Calculated properties

crystal; symmetry; case; functional; result
NaBaP; P-62m, #189; -; HSE06 with spin–orbit coupling; undoped Seebeck coefficient (900 K) -359 μV/K
MgGa; C2/m, #12; +1.6% [001] uniaxial strain, lateral dimensions fixed; LAK; calculated band gap 0.0 eV